formula & symmetry & theory & net magnetic moment [μB per atom] \\
\hline
trigonal Cu3Mn4F14 & P3 & DFT-r2SCAN & 0.8 \\